{"compound": "Ti4RuHg", "space_group": "P4/mmm", "method": "r²SCAN", "conventional cell volume (6 atoms) [Å³]": 100.0}
{"compound": "GdVO3", "space_group": "Pc, no. 7", "method": "r2SCAN+U", "conventional cell volume (10 atoms) [Å³]": 120.0}